First-principles data

Task: estimate the r²SCAN result for La2Ni8P (Amm2).
Answer: total spin moment 0.00 μB/formula unit

Q: What does PBEsol give for CaCu3Ru4O12 (Im-3)?
A: The magnetic moment is 0.00 μB per formula unit.

Q: What does r²SCAN give for F6FeNaRh (No. 102) (remark: another spin order may be lower)?
A: The net magnetic moment per formula unit is 4.00 μB.

Q: What does AM05 give for CuHgO6Se2 (No. 14) (remark: it relaxed far from the starting structure; in its own antiferromagnetic order)?
A: The total magnetic moment is 0.00 μB/formula unit.

Q: What does r²SCAN give for C2CoTh (No. 38)?
A: The magnetic moment is 0.00 μB/formula unit.

Q: What does LDA give for CoNiAl2 (P4/mmm)?
A: The total spin moment per formula unit is 0.00 μB.

Task: estimate the RPBE result for BaMnSb2 (No. 139) (remark: not the ground state).
Answer: magnetic moment 3.74 μB per formula unit

Q: What does r2SCAN+rVV10 give for BaFe2GeSe6 (No. 1)?
A: The magnetic moment per formula unit is 0.00 μB.

Task: estimate the r²SCAN result for Be4Pd5Zn (No. 123).
Answer: total spin moment 0.00 μB per formula unit

Q: What does r2SCAN+U give for Ba2CrFO3 (No. 129)?
A: The magnetic moment is 0.00 μB/formula unit.

Q: What does PBEsol give for GaN2Zr4 (No. 194) (remark: the magnetic order is undecided)?
A: The total magnetic moment is 0.43 μB/formula unit.

Task: estimate the r²SCAN result for Sr2HoBiO6 (P21/c) (remark: 4f moments left out).
Answer: magnetic moment 0.00 μB per formula unit

Task: estimate the r²SCAN result for AcGe2Pt2 (No. 139).
Answer: magnetic moment per formula unit 0.00 μB

Task: estimate the PBEsol result for Sc5Se4Si (No. 87).
Answer: total spin moment per formula unit 0.00 μB

Task: estimate the PBE+U result for CoHg4O5 (No. 12) (remark: another spin order may be lower).
Answer: magnetic moment 2.92 μB/formula unit

Q: What does r²SCAN give for Ag2Se (No. 63)?
A: The magnetic moment per formula unit is 0.00 μB.